Computed values

Ba2YbSbO6 (Fm-3m) / r2SCAN / local magnetic moment on Yb 0.94 μB
Sc3Ru2Al (P4/mmm) / HSE06 / softest optical mode frequency at q = 0 (negative if unstable) 116.4 cm^-1
Mg3Sc2UN6 (C2/m) / HSE06 / theoretical electronic band gap 2.73 eV
beta-Si3N4, O incorporated on the N sublattice next to O incorporated on the N sublattice / HSE06 (remark: some electrons of O_N–O_N(-3) may be the host's own; the host may rearrange around O_N(-1)) / binding energy of the complex (O_{N}^{-} + O_{N}^{-} + e⁻ -> (O_{N}-O_{N})^{3-}, isolated defects minus complex) 0.92 eV